Computed values

Crystal & Symmetry & Case & Functional & Remark & Result \\
\hline
BaAgP & P63/mmc & electrons & r²SCAN + spin-orbit coupling & The undoped crystal's own electrons and holes change the coefficient by 10 μV/K or more up to 10¹⁹ per cm³ at 600 K and up to 10²⁰ at 900 K, and the second set's often at heavier doping and lower temperature too. Those values, of which some even have their sign reversed, hang on the gap, and on giving electrons and holes the same relaxation time. r2SCAN usually makes a gap too narrow. HSE06 gives these bands a gap of 0.74 eV & largest ratio of power factor to scattering time at 300 K with a thermopower of at least 100 μV/K in magnitude 11 ×10¹⁰ W/(m K² s) \\
Sr2CuO5C & No. 87 & (101) surface plane, Cu2O2-terminated, with O beneath, from the bulk band edges & DFT (r2SCAN) & - & surface electron affinity χ 4.27 eV \\
La3Ir3O11 & Pn-3 & - & DFT (r2SCAN) & - & ρ 9.06 g cm⁻³ \\
RbIrP2O8 & No. 148 & - & DFT (r2SCAN) & - & Ir-5d N(EF) per eV per Ir atom 1.24; P-3p N(EF) per eV per P atom 0.015; O-2p N(EF) per eV per O atom 0.14 \\